Calculations on Pd$_2$Au$_5$Al (space group Pbam, orthorhombic) with DFT-r2SCAN yield a CIELAB lightness L* of 80, a color coordinate a* of 2, a CIELAB b* (+ yellow, − blue) of 5 and a C* of 6.
With DFT-r2SCAN, we obtain for Mg$_2$Cu$_4$Zn$_3$ (space group C2/m, monoclinic) a CIELAB lightness L* of 80, a color coordinate a* of 4, a CIELAB b* (+ yellow, − blue) of -3 and a C* of 5.
With DFT-r2SCAN, we obtain for SrRuAl$_{11}$ (space group C2/m, monoclinic) a CIELAB lightness L* of 86, a color coordinate a* of 1, a CIELAB b* (+ yellow, − blue) of 1 and a C* of 1.
Calculations on Ca$_2$Rh$_3$IrGe$_4$ (space group P$\bar{4}$m2, tetragonal) with DFT-r2SCAN yield a CIELAB lightness L* of 73, a color coordinate a* of 2, a CIELAB b* (+ yellow, − blue) of 6 and a C* of 7.
With DFT-r2SCAN, we obtain for HfTi$_2$Zn (space group P4/mmm, tetragonal) a CIELAB lightness L* of 80, a color coordinate a* of 0.00, a CIELAB b* (+ yellow, − blue) of 6 and a C* of 6.
With r²SCAN+rVV10, we obtain for Ba$_2$GeSe (space group Cmcm, orthorhombic) a CIELAB lightness L* of 62, a color coordinate a* of -1, a CIELAB b* (+ yellow, − blue) of -1 and a C* of 2.
Calculations on LaIrAuGa$_2$ (space group P4/nmm, tetragonal) with DFT-r2SCAN yield a CIELAB lightness L* of 80, a color coordinate a* of 1, a CIELAB b* (+ yellow, − blue) of 4 and a C* of 4.
With DFT-r2SCAN, we obtain for CsCmO3 (space group Pm-3m) a CIELAB lightness L* of 68, a color coordinate a* of 6, a CIELAB b* (+ yellow, − blue) of 55 and a C* of 55.
With DFT-r2SCAN, we obtain for TaPt$_2$Cu (space group Pmmn, orthorhombic) a CIELAB lightness L* of 78, a color coordinate a* of 1, a CIELAB b* (+ yellow, − blue) of -1 and a C* of 1.
Calculations on Ag$_5$PdSe$_5$ (space group C2/m, monoclinic) with DFT-r2SCAN yield a CIELAB lightness L* of 71, a color coordinate a* of 0.00, a CIELAB b* (+ yellow, − blue) of 5 and a C* of 5.
Calculations on Y$_3$Ti$_3$Rh$_9$Si$_2$ (space group P$\bar{6}$2m, hexagonal) with DFT-r2SCAN yield a CIELAB lightness L* of 77, a color coordinate a* of 0.00, a CIELAB b* (+ yellow, − blue) of 1 and a C* of 1.
With r²SCAN+rVV10, we obtain for Eu$_4$Bi$_2$O (space group I4/mmm, tetragonal) a CIELAB lightness L* of 64, a color coordinate a* of -1, a CIELAB b* (+ yellow, − blue) of -5 and a C* of 5.
With DFT-r2SCAN, we obtain for NbFe4Ir (space group F-43m) a CIELAB lightness L* of 82, a color coordinate a* of -2, a CIELAB b* (+ yellow, − blue) of 3 and a C* of 3.
With DFT-r2SCAN, we obtain for La$_3$Zn$_4$Ge$_4$ (space group Immm, orthorhombic) a CIELAB lightness L* of 76, a color coordinate a* of 0.00, a CIELAB b* (+ yellow, − blue) of -1 and a C* of 1.
Calculations on TaW$_2$Si$_6$ (space group C222, orthorhombic) with DFT-r2SCAN yield a CIELAB lightness L* of 77, a color coordinate a* of -1, a CIELAB b* (+ yellow, − blue) of 1 and a C* of 1.
Calculations on PtGaSi (space group P4/nmm, tetragonal) with DFT-r2SCAN yield a CIELAB lightness L* of 75, a color coordinate a* of 9, a CIELAB b* (+ yellow, − blue) of 9 and a C* of 13.
With r²SCAN+rVV10, we obtain for BaSrAs$_3$ (space group Cmmm, orthorhombic) a CIELAB lightness L* of 57, a color coordinate a* of 2, a CIELAB b* (+ yellow, − blue) of -14 and a C* of 14.
Calculations on V$_4$GaC$_2$As (space group P$\bar{6}$m2, hexagonal) with DFT-r2SCAN yield a CIELAB lightness L* of 79, a color coordinate a* of -4, a CIELAB b* (+ yellow, − blue) of 8 and a C* of 9.
With DFT-r2SCAN, we obtain for CaCu$_6$As$_4$ (space group I4/mmm, tetragonal) a CIELAB lightness L* of 68, a color coordinate a* of 3, a CIELAB b* (+ yellow, − blue) of 2 and a C* of 4.
Calculations on CoZn$_2$Si (space group P6$_3$/mmc, hexagonal) with DFT-r2SCAN yield a CIELAB lightness L* of 73, a color coordinate a* of -2, a CIELAB b* (+ yellow, − blue) of -1 and a C* of 2.
With DFT-r2SCAN, we obtain for Ti2SiN (space group P63/mmc) a CIELAB lightness L* of 77, a color coordinate a* of -3, a CIELAB b* (+ yellow, − blue) of 1 and a C* of 3.
With DFT-r2SCAN, we obtain for HfTaNb$_2$ (space group P4/mmm, tetragonal) a CIELAB lightness L* of 76, a color coordinate a* of 13, a CIELAB b* (+ yellow, − blue) of 6 and a C* of 14.
With DFT-r2SCAN, we obtain for Sc$_2$RhAl (space group Fm$\bar{3}$m, cubic) a CIELAB lightness L* of 62, a color coordinate a* of 3, a CIELAB b* (+ yellow, − blue) of -12 and a C* of 13.
With DFT-r2SCAN, we obtain for Mn$_2$FeGeN (space group P4/mmm, tetragonal) a CIELAB lightness L* of 77, a color coordinate a* of 1, a CIELAB b* (+ yellow, − blue) of 3 and a C* of 3.
With DFT-r2SCAN, we obtain for La3Pd2Au (space group R-3c) a CIELAB lightness L* of 79, a color coordinate a* of 5, a CIELAB b* (+ yellow, − blue) of 14 and a C* of 15.
With DFT-r2SCAN, we obtain for LaRe$_4$GeSi (space group Amm2, orthorhombic) a CIELAB lightness L* of 72, a color coordinate a* of 0.00, a CIELAB b* (+ yellow, − blue) of -5 and a C* of 5.
Calculations on TaAl7 (space group Fm-3m) with DFT-r2SCAN yield a CIELAB lightness L* of 86, a color coordinate a* of 4, a CIELAB b* (+ yellow, − blue) of 5 and a C* of 7.
Calculations on Ca$_2$Ag$_{17}$ (space group R$\bar{3}$m, rhombohedral) with DFT-r2SCAN yield a CIELAB lightness L* of 95, a color coordinate a* of -1, a CIELAB b* (+ yellow, − blue) of 4 and a C* of 4.
With DFT-r2SCAN, we obtain for Ti$_2$Ru$_3$Al (space group P4/mmm, tetragonal) a CIELAB lightness L* of 79, a color coordinate a* of -1, a CIELAB b* (+ yellow, − blue) of -3 and a C* of 3.
Calculations on La$_4$AuGeN (space group Cmcm, orthorhombic) with DFT-r2SCAN yield a CIELAB lightness L* of 72, a color coordinate a* of 2, a CIELAB b* (+ yellow, − blue) of 1 and a C* of 2.
Calculations on Ba$_3$Ir$_4$Ga$_4$ (space group I$\bar{4}$3m, cubic) with DFT-r2SCAN yield a CIELAB lightness L* of 74, a color coordinate a* of 1, a CIELAB b* (+ yellow, − blue) of 18 and a C* of 18.
With r²SCAN+rVV10, we obtain for SrPtBi (space group Pnma) a CIELAB lightness L* of 72, a color coordinate a* of 1, a CIELAB b* (+ yellow, − blue) of -1 and a C* of 1.